NaSbS$_{2}$O$_{8}$ (space group C2/m, monoclinic) by r²SCAN => m$_{e}$*[010] 0.81 m_0, effective mass of electrons at an angle of 3° to the normal of the ab plane 3.4 m_0, electron effective mass along a direction 3° from [100] 5.3 m_0
ScCsPo$_{2}$ (space group P6$_{3}$/mmc, hexagonal) by r2SCAN+rVV10 => ab-plane effective electron mass 0.56 m_0, electron effective mass along c 0.86 m_0
SnAgLaTe$_{3}$ (space group P2$_{1}$/m, monoclinic) by r2SCAN+rVV10 => m$_{e}$* (10° from [10$\bar{1}$]) 1.4 m_0, conduction-band effective mass normal to that direction 0.52 m_0
Sr4RuNbO8 (space group Cmmm) by r²SCAN => m$_{e}$* along a 4.2 m_0, electron effective mass along c 4.4 m_0
MnNa$_{2}$P$_{2}$O$_{7}$ (space group P$\bar{1}$, triclinic) by r2SCAN+U => m$_{e}$* (7° from [11$\bar{1}$]) 0.48 m_0, electron effective mass along a direction 15° from [100] 0.50 m_0, m$_{e}$* (24° from [111]) 0.52 m_0
CrMgLi$_{2}$F$_{6}$ (space group P1, triclinic) by r2SCAN+U => effective mass of electrons at an angle of 2° to the crystallographic c axis 8.2 m_0, electron effective mass along a direction 20° from [100] 35 m_0
Rh3SBr7 (space group P3m1) by r2SCAN+rVV10 => ab-plane effective electron mass 1.0 m_0, electron effective mass along c 1.6 m_0
C10H7N5O2 (space group Cc) by r2SCAN+rVV10 => effective mass of electrons at an angle of 3° to the normal of the ab plane 3.0 m_0, m$_{e}$*[010] 26 m_0, electron effective mass along a direction 3° from [100] 26 m_0
Zn$_{2}$SiO$_{4}$ (space group I$\bar{4}$2m, tetragonal) by r²SCAN => ab-plane effective electron mass 0.38 m_0, electron effective mass along c 0.37 m_0
NpCu$_{2}$Li$_{2}$S$_{4}$ (space group C2/m, monoclinic) by r²SCAN => m$_{e}$* (19° from [101]) 2.4 m_0, m$_{e}$*[010] 2.7 m_0, m$_{e}$* (18° from [10$\bar{1}$]) 4.9 m_0
Ti$_{4}$Sr$_{3}$BaO$_{12}$ (space group P4/mmm, tetragonal) by r²SCAN => ab-plane effective electron mass 0.68 m_0, electron effective mass along c 0.78 m_0
C$_{16}$H$_{26}$N$_{2}$S$_{2}$ (space group P$\bar{1}$, triclinic) by r2SCAN+rVV10 => m$_{e}$* at 14° from the (010) plane normal 2.0 m_0, electron effective mass along a direction 16° from [100] 7.2 m_0, effective mass of electrons at an angle of 12° to the normal of the ab plane 18 m_0